Simulation summary

| crystal | symmetry | functional | remark | magnetic moment [μB/atom] |
|---|---|---|---|---|
| ScSbO₄ | P2/c | HSE06 | - | 0.00 |
| Cs6KAgO2 | P-6m2 | r2SCAN | - | 0.00 |
| MnTcI₂Br₄ | C2 | r²SCAN+U | - | 0.00 |
| NaMoO₃ | P6₃/mmc | r2SCAN | - | 0.00 |
| TiNbSn | P6₃/mmc | r2SCAN | - | 0.00 |
| Li₇MgN₃ | Amm2 | r2SCAN | - | 0.00 |
| CsSbO(OH)₄ | I-4 | HSE06 | - | 0.00 |
| Nb2V3Si3 | Ibam | r2SCAN | - | 0.00 |
| Cs₇Tl₂Bi₃Sb₆ | R3m | r²SCAN+rVV10 | - | 0.00 |
| MgNiO(OH)F | P3m1 | r²SCAN+U | the magnetic order is undecided | 0.11 |
| Cs2Zn2BeSe4 | C222 | r²SCAN+rVV10 | - | 0.00 |
| K₂BaSiO₄ | I4/mcm | r2SCAN | - | 0.00 |
| CaPb₂TeO₆ | P2₁/c | r2SCAN | - | 0.00 |
| WSeBr₄ | I4 | r²SCAN+rVV10 | - | 0.00 |
| FeIrCo₁₂ | R-3 | PBEsol | doubtful | 1.58 |
| AuTlAs2 | C2/m | r2SCAN | - | 0.00 |